Computed values

orthorhombic MnW5Ta6 [Immm, #71]; r2SCAN (remark: metallic, and in good metals electrons carry most of the heat); compressional wave velocity: 4.10 km s⁻¹; shear wave velocity: 2.28 km s⁻¹; Debye-averaged speed of sound: 2.54 km s⁻¹; Debye temperature: 296 K; theoretical minimum κL: 0.74 W/m·K
monoclinic TiZrN [C2/m, #12]; r2SCAN (remark: metallic, and in good metals electrons carry most of the heat); compressional wave velocity: 6.71 km s⁻¹; shear wave velocity: 3.57 km s⁻¹; Debye-averaged speed of sound: 3.99 km s⁻¹; Debye temperature: 488 K; theoretical minimum κL: 1.3 W/m·K
tetragonal Sn3Co [I41/acd, #142]; r2SCAN (remark: metallic, and in good metals electrons carry most of the heat); compressional wave velocity: 3.78 km s⁻¹; shear wave velocity: 2.40 km s⁻¹; Debye-averaged speed of sound: 2.64 km s⁻¹; Debye temperature: 285 K; theoretical minimum κL: 0.63 W/m·K